Computed values

Compound  Symmetry  Method  Result
tetragonal Fe-Pt-Rh compound FePt2Rh  No. 119  LDA  volume of the unit cell (Z = 2) 108.4 Å³
Mg2CdP2  P3m1  SCAN  volume of the unit cell 99.00 Å³; number of atoms in the cell 5
tetragonal lanthanum nickel platinum germanide La2Ni3PtGe4  No. 115  HISS  volume of the unit cell 173.3 Å³; number of formula units Z 1; volume per atom 17.33 Å³
RbK2F3  Immm  HSE06  volume of the unit cell (Z = 2) 260.9 Å³
monoclinic K2BeSi4O10  No. 14  r2SCAN  volume of the unit cell (68 atoms) 933.6 Å³
hexagonal Cs2Zn3N2O  No. 191  LDA  volume of the unit cell 215.3 Å³; number of atoms in the cell 8
CaRuGa2  Pnma  r2SCAN  volume of the unit cell 300.8 Å³; number of formula units Z 4; volume per atom 18.80 Å³
monoclinic ordered Hf0.5Ti0.5O2  No. 12  SevenNet-l3i5 (machine-learned potential)  volume of the unit cell 323.2 Å³; number of atoms in the cell 24; volume per atom 13.47 Å³
hexagonal scandium rhodium phosphide Sc6RhP2  No. 189  PET-OMat-S (machine-learned potential)  volume of the unit cell 173.8 Å³; number of formula units Z 1; volume per atom 19.31 Å³
tetragonal ScZrGe2As2  No. 99  PBEsol  volume of the unit cell 110.9 Å³; number of atoms in the cell 6
Sc4Pb2C  I4/mmm  r2SCAN  volume of the unit cell 303.2 Å³; number of formula units Z 2; volume per atom 21.66 Å³
MnGeAs2  I-42d  RPBE  volume of the unit cell 392.5 Å³; number of atoms in the cell 16
trigonal PbSb2F12  No. 147  r2SCAN  volume of the unit cell (15 atoms) 242.6 Å³
trigonal ordered Mg0.25Cd0.75S0.75Se0.25  No. 156  r2SCAN  volume of the unit cell 204.5 Å³; number of atoms in the cell 8
monoclinic RbMn3As5O19  No. 8  PBE+U  volume of the unit cell 838.9 Å³; number of formula units Z 2; volume per atom 14.98 Å³
Hg3BeS4  I-42m  r2SCAN  volume of the unit cell (Z = 2) 358.7 Å³
tetragonal S  No. 139  LDA  volume of the unit cell (4 atoms) 81.05 Å³
RbSc3Te5  C2/m  r²SCAN+rVV10  volume of the unit cell (36 atoms) 1160 Å³
Co3PdFe2  P3m1  MACE-MPA-0 (machine-learned potential)  volume of the unit cell 74.04 Å³; number of formula units Z 1
trigonal calcium aluminum silicide CaAl2Si2  No. 164  PBEsol  volume of the unit cell 103.0 Å³; number of formula units Z 1
Rb2H2Se  C2/c  r²SCAN+rVV10  volume of the unit cell (Z = 4) 505.0 Å³
rock-salt NaI  -  PBEsol  volume of the unit cell (8 atoms) 261.2 Å³; volume per atom 32.65 Å³
tetragonal Sm-Ni-Bi compound SmNiBi2  No. 129  r2SCAN  volume of the unit cell 242.2 Å³; number of atoms in the cell 8; volume per atom 30.27 Å³
monoclinic Sc-Zr-Pd-Pt compound Sc4Zr2Pd5Pt  No. 12  r2SCAN  volume of the unit cell (24 atoms) 450.2 Å³
monoclinic copper molybdenum oxide CuMoO4  No. 15  rVV10  volume of the unit cell (24 atoms) 291.3 Å³
monoclinic LiAgCSe3  No. 9  PBEsol  volume of the unit cell 494.4 Å³; number of atoms in the cell 24
tetragonal calcium strontium oxide CaSrO4  No. 97  r2SCAN  volume of the unit cell 151.1 Å³; number of formula units Z 2
vacancy-ordered double perovskite Cs2SnI6  -  HSE06+D3  volume of the unit cell (36 atoms) 1507 Å³
orthorhombic indium gallium aluminum antimonide InGaAlSb3  No. 44  PBEsol  volume of the unit cell 369.2 Å³; number of formula units Z 2; volume per atom 30.76 Å³
SnPtSe4  P2/c  rev-vdW-DF2  volume of the unit cell 288.2 Å³; number of atoms in the cell 12
trigonal Ba2La4O3N3  No. 164  r²SCAN+rVV10  volume of the unit cell 226.4 Å³; number of atoms in the cell 12
monoclinic Fe-Co compound FeCo6  No. 12  r²SCAN+rVV10  volume of the unit cell (Z = 2) 153.3 Å³; volume per atom 10.95 Å³